DFT results

Sr9Cu2Zn4O14 in C2/m, at 600 K / DFT (r2SCAN) / phonon frequency at 50% of cumulative κ_lat (grain size 100 nm) 55 cm⁻¹ / phonon frequency at 90% of cumulative κ_lat (grain size 100 nm) 156 cm⁻¹
hexagonal AlMnGd3S7 in P6_3, temp. 300 K / DFT (r2SCAN) / phonon frequency at 50% of cumulative κ_lat (grain size 100 nm) 40 cm⁻¹ / phonon frequency at 90% of cumulative κ_lat (grain size 100 nm) 110 cm⁻¹